DFT results

Within DFT (PBEsol), W3VC2Si2 (P3m1) is found to have a unit cell volume (8 atoms) of 98.27 Å³.

Within rev-vdW-DF2, Ru$_2$CuZn (P4mm, No. 99) is found to have a unit cell volume (Z = 1) of 52.48 Å³ and a volume per atom of 13.12 Å³.

Within PBE+U, cubic perovskite thallium manganese chloride (Pm-3m, No. 221) is found to have a unit cell volume (5 atoms) of 133.0 Å³.

PdNiSb4 (P21/c) was studied in rVV10, where its unit cell volume (Z = 2) equals 276.9 Å³.

Within SevenNet-l3i5 (machine-learned potential), PbCdSe$_2$ (R-3m, No. 166) is found to have a unit cell volume (hexagonal axes, 12 atoms) of 319.7 Å³ and a volume per atom of 26.65 Å³.

Within optB88-vdW, Sr$_3$SnSe$_4$ (Cmmm, No. 65) is found to have a unit cell volume (Z = 2) of 488.6 Å³ and a volume per atom of 30.54 Å³.

Within DFT (PBEsol), AlB2-type ScB2 (P6/mmm) is found to have a unit cell volume of 29.50 Å³ and a number of atoms in the cell of 3.

Be3ZnTe2S2 (Cmm2) was studied in optPBE-vdW, where its unit cell volume (Z = 2) equals 322.3 Å³.

CaBi$_2$ (Cmcm, No. 63) was studied in DFT (LDA), where its unit cell volume (12 atoms) equals 350.1 Å³.

Within r2SCAN+U, Ca$_2$FeOsO$_6$ (Pca2$_1$, No. 29) is found to have a unit cell volume (Z = 4) of 456.0 Å³.

Ta$_2$TiGe (Cmcm, No. 63) was studied in hybrid DFT (HSE06), where its unit cell volume equals 264.6 Å³, its number of atoms in the cell equals 16 and its volume per atom equals 16.54 Å³.

Within r2SCAN+rVV10, gadolinium ditelluride (P4/nmm, No. 129) is found to have a unit cell volume of 175.7 Å³ and a number of atoms in the cell of 6.

Rh2B (Pnnm) was studied in optB88-vdW, where its unit cell volume equals 73.77 Å³ and its number of atoms in the cell equals 6.

L21 Co$_2$FeSi was studied in MACE-MPA-0 (machine-learned potential), where its unit cell volume equals 177.0 Å³ and its number of formula units Z equals 4.

Within DFT (r2SCAN), Ga$_7$C (C2/m, No. 12) is found to have a unit cell volume (160 atoms) of 2966 Å³.

ScHf$_2$Pb$_2$N$_2$ (P2/m, No. 10) was studied in DFT (r2SCAN), where its unit cell volume equals 260.8 Å³ and its number of atoms in the cell equals 14.

Within DFT (PBE), Pb$_2$AlTaO$_6$ (P4/mmm, No. 123) is found to have a unit cell volume (10 atoms) of 125.7 Å³.

WRu$_2$Cu (Ama2, No. 40) was studied in DFT (PBEsol), where its unit cell volume (Z = 4) equals 214.8 Å³.

ScFe$_4$Au (F-43m, No. 216) was studied in r2SCAN+rVV10, where its unit cell volume (24 atoms) equals 333.8 Å³.

Within DFT (r2SCAN), YRh$_6$P$_4$ (P-6, No. 174) is found to have a unit cell volume (11 atoms) of 157.4 Å³ and a volume per atom of 14.31 Å³.

Within PET-OMAD-S (machine-learned potential), HfAu5 (C2/m) is found to have a unit cell volume (12 atoms) of 209.7 Å³ and a volume per atom of 17.47 Å³.

Within r2SCAN+rVV10, MnCu$_4$In (F-43m, No. 216) is found to have a unit cell volume (24 atoms) of 325.9 Å³.

Within DFT (r2SCAN), RhCuAl4 (P4/mcc) is found to have a unit cell volume of 183.4 Å³ and a number of atoms in the cell of 12.

Within SOGGA, AuGeAs (P3m1) is found to have a unit cell volume (3 atoms) of 55.12 Å³ and a volume per atom of 18.37 Å³.

Within r2SCANh, barium cuprate (P4$_2$/mmc, No. 131) is found to have a unit cell volume of 119.8 Å³ and a number of formula units Z of 2.

Within SevenNet-0 (machine-learned potential), Y$_2$TaNbO$_8$ (P1, No. 1) is found to have a unit cell volume (12 atoms) of 148.4 Å³.

K$_2$UTcO$_6$ (R-3m, No. 166) was studied in DFT (r2SCAN), where its unit cell volume (hexagonal axes) equals 919.8 Å³ and its number of formula units Z equals 6.

Ta$_2$CN (R-3m, No. 166) was studied in DFT (r2SCAN), where its unit cell volume (hexagonal axes, 12 atoms) equals 131.6 Å³.

In$_2$Se$_5$ (C2/c, No. 15) was studied in HSE06+D3, where its unit cell volume equals 2192 Å³ and its number of atoms in the cell equals 84.

Within PET-OMat-S+D3(BJ) (machine-learned potential), Sn$_4$SO$_7$ (R3, No. 146) is found to have a unit cell volume (hexagonal axes) of 443.5 Å³, a number of atoms in the cell of 36 and a volume per atom of 12.32 Å³.

Within PET-OMat-S+D3(BJ) (machine-learned potential), GaAlN$_2$ (P3m1, No. 156) is found to have a unit cell volume (12 atoms) of 131.4 Å³ and a volume per atom of 10.95 Å³.

Within DFT (r2SCAN), Ag$_3$CuS$_2$ (I4$_1$/a, No. 88) is found to have a unit cell volume of 922.1 Å³ and a number of formula units Z of 8.